Calculated properties

A15 Nb3Ge (space group Pm-3n)
functional: LAK
remark: doubtful: it includes the strain energy of another functional's geometry
formation energy: -0.28 eV/atom

chalcopyrite CuBSe2 (space group I-42d), Ti substituting for Cu, 1 in 8
functional: BEEF-vdW
total magnetization of the cell: 2.932 μB
maximum local spin moment: 1.647 μB

Sc7P3 (space group P63mc), neutral Sc vacancy (site 1 of 3), 40-atom cell, Sc-rich
functional: PET-MAD-S 1.6 (machine-learned potential)
energy of formation: 2.54 eV

ordered Sc₀.₁₂₅Al₀.₈₇₅N (space group Cm), N vacancy (VN), Wyckoff position 2a (0.76, 0, 0.65)
functional: HSE06
remark: further charges may be stable
300 K emission peak width (FWHM) for capture of a VBM hole by the 0 charge state: 0.56 eV

BaTi₆O₁₃ (barium hexatitanate) (space group P1̄), (100) surface
functional: r2SCAN
valence band maximum below the vacuum level: 7.37 eV

FeGa₃ (iron trigallide) (space group P6₃/mmc)
functional: r2SCAN
maximum magnetic moment on an individual atom: 1.77 μB
spontaneous magnetization: 0.00 T
absolute value of the spin polarization at E_F: 0.00 %
energy change from FM to the most stable non-FM ordering: -115 meV per magnetic atom

IrPdLaO₆ (space group P3̄1c)
functional: r2SCAN
energy offset ΔE to the next same-spin valence band: 0.38 eV

Bi₂MgBa₂ (space group Cmc2₁), O on the Bi site (OBi), Wyckoff position 4a (0, 0.17, 0.73)
functional: r2SCAN+rVV10 with HSE06 band edges
zero-phonon line (ZPL) for electron capture at q = +1: 0.50 eV
relaxation energy for electron capture in charge state +1: 0.49 eV

Y2AgAu3 (space group P4mm)
functional: r2SCAN
DOS(E_F): 0.36 per eV per atom

Gd₃NCl₆ (space group P1̄)
functional: r2SCAN
Curie–Weiss temperature: -12 K

W2Pt2AlCu (space group P4mm), 1 + 1 superlattice
functional: LDA
remark: doubtful: it includes the strain energy of another functional's geometry
formation energy: -0.26 eV/atom

Nb₂O₁₃Se₄ (space group Pc)
functional: r2SCAN
remark: signs depend on the cell's orientation
SHG coefficient d33: -2.67 pm/V
SHG coefficient d32: -1.34 pm/V
SHG coefficient d31: 1.33 pm/V
SHG coefficient d13: 1.17 pm/V
SHG coefficient d11: 0.38 pm/V
SHG coefficient d12: 0.38 pm/V